We ran r2SCAN+rVV10 on RbPuGeSe3 (P21/m) and found that its local magnetic moment on Pu is 4.80 Bohr magnetons.

We ran r2SCAN+U on ScMnSr2O6 (#225) and found that its local magnetic moment on Mn is 2.49 Bohr magnetons and its local magnetic moment on O is 0.18 Bohr magnetons.

When Co15Fe2Sc2 (#166) is calculated with DFT-r2SCAN, the local magnetic moment on Sc is -0.41 Bohr magnetons and the local magnetic moment on Fe is 2.93 Bohr magnetons.

We ran r2SCAN+rVV10 on K2MgUS4 (P2/m) and found that its local magnetic moment on U is 1.90 Bohr magnetons.

We ran DFT-r2SCAN on NpNa2GeO6 (#84) and found that its local magnetic moment on Np is 0.84 Bohr magnetons.

We ran r2SCAN+U on MnCoYBaO5 (#8) and found that its local magnetic moment on Co is -2.34 Bohr magnetons and its local magnetic moment on Mn is 3.52 Bohr magnetons.

We ran DFT-r2SCAN on Ni9YCa2 (#166) and found that its local magnetic moment on Ca is -0.05 Bohr magnetons and its local magnetic moment on Y is -0.07 Bohr magnetons.